Simulation summary

DFT (r2SCAN) run on PbTh2N2 (lead thorium nitride) (I4/mmm) finished: interband part of Im ε(ω) at a photon energy of 3 eV = 13, interband part of Im ε(ω) at a photon energy of 5 eV = 7.4
DFT (r2SCAN) run on intermetallic YIn2 (P6/mmm) finished: interband part of Im ε(ω) at a photon energy of 0.5 eV = 25, interband part of Im ε(ω) at a photon energy of 0.75 eV = 39, interband part of Im ε(ω) at a photon energy of 1 eV = 35, interband part of Im ε(ω) at a photon energy of 1.25 eV = 33, interband part of Im ε(ω) at a photon energy of 1.5 eV = 29, interband part of Im ε(ω) at a photon energy of 2 eV = 26
DFT (r2SCAN) run on intermetallic Mg2TiRh4Sn (P4/mmm) finished: interband part of Im ε(ω) at a photon energy of 3 eV = 18, interband part of Im ε(ω) at a photon energy of 5 eV = 8.8
DFT (r2SCAN) run on intermetallic Mg3Au13 (P4mm) finished: interband part of Im ε(ω) at a photon energy of 0.5 eV = 154, interband part of Im ε(ω) at a photon energy of 0.75 eV = 77, interband part of Im ε(ω) at a photon energy of 1 eV = 28, interband part of Im ε(ω) at a photon energy of 1.25 eV = 17, interband part of Im ε(ω) at a photon energy of 1.5 eV = 9.4, interband part of Im ε(ω) at a photon energy of 2 eV = 4.9
DFT (r2SCAN) run on Ca2RhAs2 (calcium rhodium arsenide) (C2/m) finished: interband part of Im ε(ω) at a photon energy of 0.5 eV = 26, interband part of Im ε(ω) at a photon energy of 0.75 eV = 31, interband part of Im ε(ω) at a photon energy of 1 eV = 17, interband part of Im ε(ω) at a photon energy of 1.25 eV = 16, interband part of Im ε(ω) at a photon energy of 1.5 eV = 15, interband part of Im ε(ω) at a photon energy of 2 eV = 10
DFT (r2SCAN) run on intermetallic TaFeGa (Imma) finished: interband part of Im ε(ω) at a photon energy of 3 eV = 15, interband part of Im ε(ω) at a photon energy of 5 eV = 10
DFT (r2SCAN) run on CaNi2Ge (calcium nickel germanide) (Pmmn) finished: interband part of Im ε(ω) at a photon energy of 0.5 eV = 11, interband part of Im ε(ω) at a photon energy of 0.75 eV = 19, interband part of Im ε(ω) at a photon energy of 1 eV = 27, interband part of Im ε(ω) at a photon energy of 1.25 eV = 25, interband part of Im ε(ω) at a photon energy of 1.5 eV = 18, interband part of Im ε(ω) at a photon energy of 2 eV = 15
DFT (r2SCAN) run on HfCo2P2 (hafnium cobalt phosphide) (I4/mmm) finished: interband part of Im ε(ω) at a photon energy of 0.5 eV = 66, interband part of Im ε(ω) at a photon energy of 0.75 eV = 48, interband part of Im ε(ω) at a photon energy of 1 eV = 32, interband part of Im ε(ω) at a photon energy of 1.25 eV = 31, interband part of Im ε(ω) at a photon energy of 1.5 eV = 29, interband part of Im ε(ω) at a photon energy of 2 eV = 20
DFT (r2SCAN) run on CsInGe (cesium indium germanide) (P4/nmm) finished: interband part of Im ε(ω) at a photon energy of 3 eV = 14, interband part of Im ε(ω) at a photon energy of 5 eV = 4.5
DFT (r2SCAN) run on intermetallic In2Ga7 (P-31m) finished: interband part of Im ε(ω) at a photon energy of 0.5 eV = 98, interband part of Im ε(ω) at a photon energy of 0.75 eV = 34, interband part of Im ε(ω) at a photon energy of 1 eV = 16, interband part of Im ε(ω) at a photon energy of 1.25 eV = 22, interband part of Im ε(ω) at a photon energy of 1.5 eV = 29, interband part of Im ε(ω) at a photon energy of 2 eV = 37
DFT (r2SCAN) run on intermetallic CaMg6Al (Amm2) finished: interband part of Im ε(ω) at a photon energy of 3 eV = 4.3, interband part of Im ε(ω) at a photon energy of 5 eV = 1.6
r²SCAN+rVV10 run on InTi4Se8 (R-3m) finished: interband part of Im ε(ω) at a photon energy of 0.5 eV = 16, interband part of Im ε(ω) at a photon energy of 0.75 eV = 22, interband part of Im ε(ω) at a photon energy of 1 eV = 18, interband part of Im ε(ω) at a photon energy of 1.25 eV = 15, interband part of Im ε(ω) at a photon energy of 1.5 eV = 14, interband part of Im ε(ω) at a photon energy of 2 eV = 8.7
r²SCAN+rVV10 run on BaZr4Se8 (R-3m) finished: interband part of Im ε(ω) at a photon energy of 3 eV = 3.4, interband part of Im ε(ω) at a photon energy of 5 eV = 8.7
DFT (r2SCAN) run on Sr2RhIr3Si4 (strontium rhodium iridium silicide) (P-4m2) finished: interband part of Im ε(ω) at a photon energy of 3 eV = 11, interband part of Im ε(ω) at a photon energy of 5 eV = 5.0
DFT (r2SCAN) run on SbP2O6 (Cmcm) finished: interband part of Im ε(ω) at a photon energy of 0.5 eV = 0.01, interband part of Im ε(ω) at a photon energy of 0.75 eV = 0.01, interband part of Im ε(ω) at a photon energy of 1 eV = 0.01, interband part of Im ε(ω) at a photon energy of 1.25 eV = 0.01, interband part of Im ε(ω) at a photon energy of 1.5 eV = 0.01, interband part of Im ε(ω) at a photon energy of 2 eV = 0.01
DFT (r2SCAN) run on Hf6CO (P-31c) finished: interband part of Im ε(ω) at a photon energy of 3 eV = 12, interband part of Im ε(ω) at a photon energy of 5 eV = 7.7